DFT results

Task: estimate the GGA-PBEsol result for orthorhombic MgCd2ZnSe4 in Pmm2.
Answer: unit cell volume 208.7 Å³ and number of atoms in the cell 8

Q: What does r2SCAN+D3(BJ) give for triclinic C2Cl16Si6 in P-1?
A: The unit cell volume (24 atoms) is 586.7 Å³.

Q: What does r2SCAN+rVV10 give for ZrSSe in P3m1?
A: The unit cell volume (Z = 1) is 72.75 Å³ and the volume per atom is 24.25 Å³.

Q: What does optB86b-vdW give for orthorhombic TiNb in Cmmm?
A: The unit cell volume (Z = 2) is 68.63 Å³ and the volume per atom is 17.16 Å³.

Q: What does r2SCAN+rVV10 give for orthorhombic GdIrCu in Imma?
A: The unit cell volume is 203.4 Å³ and the number of atoms in the cell is 12.

Q: What does rev-vdW-DF2 give for rhombohedral S in R-3?
A: The unit cell volume (hexagonal axes) is 916.6 Å³ and the number of atoms in the cell is 36.

Q: What does GGA-PBEsol give for ferroelectric LiTaO3 in R3c?
A: The unit cell volume (hexagonal axes) is 315.1 Å³ and the number of atoms in the cell is 30.

Task: estimate the r2SCAN meta-GGA result for triclinic CrV15Si8O56 in P1.
Answer: unit cell volume (Z = 1) 1078 Å³

Task: estimate the r2SCAN meta-GGA result for monoclinic Ga11Si36C36BiN12 in Cm.
Answer: unit cell volume (192 atoms) 2047 Å³

Q: What does r2SCAN meta-GGA give for orthorhombic W2PtPd3 in Pmm2?
A: The unit cell volume is 89.47 Å³ and the number of atoms in the cell is 6.

Task: estimate the r2SCAN meta-GGA result for rhombohedral LaOF in R-3m.
Answer: unit cell volume (hexagonal axes) 287.1 Å³ and number of formula units Z 6

Task: estimate the SevenNet-0 (machine-learned potential) result for alpha-cristobalite GeO2.
Answer: unit cell volume 189.0 Å³ and number of atoms in the cell 12

Q: What does r2SCAN meta-GGA give for hexagonal CaZrNi2As2 in P6_3/mmc?
A: The unit cell volume is 210.5 Å³, the number of atoms in the cell is 12 and the volume per atom is 17.54 Å³.

Q: What does GGA-PBE give for sphalerite ZnSe?
A: The unit cell volume is 188.3 Å³, the number of formula units Z is 4 and the volume per atom is 23.54 Å³.

Task: estimate the MACE-MPA-0 (machine-learned potential) result for tetragonal FeZn in P4/mmm.
Answer: unit cell volume 25.58 Å³ and number of formula units Z 1

Task: estimate the GGA-PBEsol result for tetragonal La4Cu4O4SSe3 in P4mm.
Answer: unit cell volume 274.2 Å³ and number of atoms in the cell 16

Q: What does SevenNet-0+D3(BJ) (machine-learned potential) give for Al2SeS in R3m?
A: The unit cell volume (hexagonal axes) is 272.9 Å³ and the number of formula units Z is 3.

Task: estimate the GGA-PBEsol result for InTe in Fm-3m.
Answer: unit cell volume (Z = 4) 231.5 Å³

Q: What does r2SCAN+U give for monoclinic RbCr3O8 in C2/m?
A: The unit cell volume is 374.4 Å³ and the number of formula units Z is 2.

Task: estimate the optB88-vdW result for monoclinic HfPt2SeS4Te in Cm.
Answer: unit cell volume 406.8 Å³ and number of atoms in the cell 18

Q: What does GGA-PBEsol give for SrTaP2Cl in Ima2?
A: The unit cell volume is 455.1 Å³ and the number of formula units Z is 4.

Task: estimate the r2SCAN meta-GGA result for monoclinic TlCrHfSe4 in P2/m.
Answer: unit cell volume 194.5 Å³ and number of formula units Z 1

Q: What does GGA-PBE give for orthorhombic BaSrSi4 in C222_1?
A: The unit cell volume is 589.1 Å³ and the number of formula units Z is 4.

Task: estimate the WC result for rhombohedral PbSi4 in R3m.
Answer: unit cell volume (hexagonal axes) 710.4 Å³, number of formula units Z 6 and volume per atom 23.68 Å³

Q: What does PET-OMat-S (machine-learned potential) give for trigonal Sn5Pb4Si3 in P3m1?
A: The unit cell volume is 412.4 Å³ and the number of formula units Z is 1.

Task: estimate the r2SCAN+rVV10 result for Ti3W2O11Cl2 in P-1.
Answer: unit cell volume 1030 Å³, number of formula units Z 4 and volume per atom 14.31 Å³

Q: What does SCAN give for tetragonal TaAg in P4/nmm?
A: The unit cell volume (Z = 2) is 69.60 Å³ and the volume per atom is 17.40 Å³.

Task: estimate the HSE06 hybrid DFT result for monoclinic Fe11O16 in Pm.
Answer: unit cell volume (27 atoms) 296.7 Å³ and volume per atom 10.99 Å³

Q: What does r2SCAN meta-GGA give for rhombohedral TlGaF6 in R-3?
A: The unit cell volume (hexagonal axes) is 319.7 Å³, the number of formula units Z is 3 and the volume per atom is 13.32 Å³.

Task: estimate the r2SCAN+rVV10 result for trigonal Zr3In2N2 in P-3m1.
Answer: unit cell volume 115.4 Å³, number of formula units Z 1 and volume per atom 16.49 Å³

Task: estimate the r2SCAN meta-GGA result for rhombohedral La2ZnGaSiAsO2 in R3m.
Answer: unit cell volume (hexagonal axes, 24 atoms) 469.4 Å³

Q: What does r2SCAN meta-GGA give for cubic Zn4TeS3 in P-43m?
A: The unit cell volume is 173.3 Å³, the number of formula units Z is 1 and the volume per atom is 21.66 Å³.